DFT results

Ti2NbC in C2/m by r²SCAN → elastic tensor component C44 24.3 GPa, elastic tensor component C55 19.4 GPa, elastic tensor component C66 103 GPa, elastic tensor component C15 -0.7 GPa, elastic tensor component C25 -7.8 GPa, elastic tensor component C35 3.4 GPa
InN0.977Sb0.023 in P63mc, random alloy by HSE06 → computed electronic band gap 0.37 eV
MoRhPd in I4mm by r²SCAN → EFG tensor eigenvalue V_zz for Mo -0.31 ×10²¹ V/m², EFG asymmetry (Mo) 0.00, unsigned quadrupole coupling constant (QCC) of Mo 0.163 MHz, highest zero-field quadrupole resonance frequency of the Mo nuclei 0.049 MHz, EFG tensor eigenvalue V_zz for Rh 4.04 ×10²¹ V/m², EFG asymmetry (Rh) 0.00
ZrWS4 in P-6m2 by LDA → density of states within about 0.2 eV of the Fermi energy 0.308 states/eV per atom
K2SnSbH in P21/m by r2SCAN+rVV10 → EFG tensor eigenvalue V_zz for H 0.65 ×10²¹ V/m², EFG asymmetry (H) 0.13, unsigned quadrupole coupling constant (QCC) of H 0.045 MHz, highest zero-field quadrupole resonance frequency of the H nuclei 0.035 MHz
Ba3Ta4O12 in Im-3m by r²SCAN → shear modulus 120 GPa, modulus of elasticity 301 GPa, Poisson ratio 0.25, mass per unit volume 8.33 g/cm3, K 204 GPa, Ranganathan–Ostoja-Starzewski anisotropy index 0.23
YFe4B in P6/mmm by r²SCAN → plasma frequency 3.23 eV, rms band velocity at the Fermi level 3.71 ×10⁵ m/s, bulk resistivity × electron mean free path 20.1 ×10⁻¹⁶ Ω m², smallest principal plasma frequency 2.61 eV, largest intraband plasma frequency 4.20 eV, product of resistivity and electron mean free path along the most favourable axis 14.6 ×10⁻¹⁶ Ω m²
HoFe4Al8 in I4/mmm by r²SCAN → shear modulus 90.0 GPa, modulus of elasticity 216 GPa, Poisson ratio 0.20, mass per unit volume 5.31 g/cm3, K 120 GPa, Ranganathan–Ostoja-Starzewski anisotropy index 0.27
LaCuMgSe3 in P2_1/m, absolute temperature 300 K by r²SCAN → frequency at 50% cumulative lattice thermal conductivity 35 cm^-1, frequency at 90% cumulative lattice thermal conductivity 119 cm^-1
calcite-type aluminum orthoborate in R-3c, temperature: 300, grain: 20 by Boltzmann equation in the hybrid HSE06 → orientationally averaged κ_ph at T = 300 K from the BTE with HSE06 force constants 42.14 W/(m K), lowest principal lattice thermal conductivity (LTC) at 300 K from an HSE06 phonon BTE calculation 40.57 W/(m K), ratio of largest to smallest principal lattice thermal conductivity at 300 K from the phonon Boltzmann equation at the HSE06 level 1.06, mean relative phonon linewidth at 300 K (BTE, HSE06) 0.57 %, proportion of lattice thermal conductivity due to interband phonon tunnelling at 300 K (Boltzmann transport, HSE06) 1.09 %, average lattice thermal conductivity at 300 K for a grain size of 20 nm (HSE06) 15.7 W/(m K)
amorphous Sn68Zn14Hf12Ge6 oxide by r2SCAN+rVV10 (remark: a learned potential made the glass) → dens. 6.72 g/cm3
NdCo12B6 (02-21) surface in R-3m, outermost layer 2 Co, subsurface Co2B by r²SCAN → work function φ 4.78 eV